Simulation summary

PBEsol run on Cd2CoSn (P63/mmc) finished: unit cell volume (Z = 2) = 146.8 Å³
r²SCAN+SOC run on Ti6Ga2C (P-62m) finished: unit cell volume (9 atoms) = 132.6 Å³, volume per atom = 14.73 Å³
PET-OMat-S (machine-learned potential) run on W2Nb (Cmmm) finished: unit cell volume (Z = 4) = 201.4 Å³
HSE06 run on Be8Si7CAs4P12 (P1) finished: unit cell volume = 529.0 Å³, number of atoms in the cell = 32
WC run on Cu2YGaS4 (I-4) finished: unit cell volume = 329.6 Å³, number of atoms in the cell = 16, volume per atom = 20.60 Å³
PET-OMat-S (machine-learned potential) run on MgAu2C2 (P-3m1) finished: unit cell volume (Z = 1) = 71.62 Å³
revPBE run on Ca4PrO(BO3)3 (praseodymium calcium oxyborate) (Cm) finished: unit cell volume (36 atoms) = 486.7 Å³
r²SCAN+U run on CaV3O8 (C2/m) finished: unit cell volume = 319.2 Å³, number of formula units Z = 2
PET-OMAD-S (machine-learned potential) run on TiCuAl (I4mm) finished: unit cell volume (Z = 2) = 84.52 Å³
EAM (force field) run on AgCu2Al2 (R3m) finished: unit cell volume (hexagonal axes) = 225.1 Å³, number of atoms in the cell = 15, volume per atom = 15.00 Å³
r²SCAN+U run on CdNiO3 (R-3) finished: unit cell volume (hexagonal axes, Z = 6) = 325.8 Å³, volume per atom = 10.86 Å³
PET-OMat-S (machine-learned potential) run on TiTaNb2Co8 (R3m) finished: unit cell volume (hexagonal axes) = 451.3 Å³, number of atoms in the cell = 36
LDA run on MoCo2B4 (Immm) finished: unit cell volume = 110.1 Å³, number of atoms in the cell = 14
r2SCAN run on La3Pt8Ga3 (C2/m) finished: unit cell volume (28 atoms) = 547.7 Å³
PBEsol run on Cr (Im-3m) finished: unit cell volume (2 atoms) = 22.36 Å³
r²SCAN-L run on Nb5VIn2 (I4/mmm) finished: unit cell volume = 294.7 Å³, number of atoms in the cell = 16
r2SCAN run on Hf5CuSb2 (I4/mcm) finished: unit cell volume (Z = 4) = 651.8 Å³
MS2 run on cubic PbHfO3 (Pm-3m) finished: unit cell volume = 70.22 Å³, number of formula units Z = 1, volume per atom = 14.04 Å³
SG4 run on TiAuZnGa (Pmmm) finished: unit cell volume (4 atoms) = 61.37 Å³, volume per atom = 15.34 Å³
PET-OMat-S (machine-learned potential) run on LiRuPdIn (F-43m) finished: unit cell volume = 248.6 Å³, number of formula units Z = 4
PBEsol run on SnPb3Ge4Si4 (P1) finished: unit cell volume = 312.6 Å³, number of formula units Z = 1
PBEsol run on AuGaAl (P4mm) finished: unit cell volume = 53.73 Å³, number of atoms in the cell = 3
LDA run on Si8Ge7C (F-43m) finished: unit cell volume = 1218 Å³, number of atoms in the cell = 64
r2SCAN run on MgCr2Te4 (Fd-3m) finished: unit cell volume = 1572 Å³, number of atoms in the cell = 56
PBEsol run on CuPt-ordered Ga2SbAs (R3m) finished: unit cell volume (hexagonal axes, 12 atoms) = 307.2 Å³, volume per atom = 25.60 Å³
r²SCAN+rVV10 run on Ni2SbSe2 (P63/mmc) finished: unit cell volume = 180.5 Å³, number of formula units Z = 2
PET-OMat-S (machine-learned potential) run on half-Heusler LiMgBi finished: unit cell volume = 320.4 Å³, number of atoms in the cell = 12, volume per atom = 26.70 Å³
PBEsol run on ScPdF6 (P-1) finished: unit cell volume = 112.1 Å³, number of formula units Z = 1, volume per atom = 14.01 Å³
AM05 run on KBH4 (P42/nmc) finished: unit cell volume = 149.0 Å³, number of formula units Z = 2, volume per atom = 12.42 Å³
PBEsol run on Rh3Ni (P-6m2) finished: unit cell volume (4 atoms) = 51.51 Å³
r2SCAN run on V4W2Zn3C3 (C2/c) finished: unit cell volume (Z = 4) = 586.1 Å³, volume per atom = 12.21 Å³
PBEsol run on marcasite ruthenium diphosphide finished: unit cell volume (Z = 2) = 85.74 Å³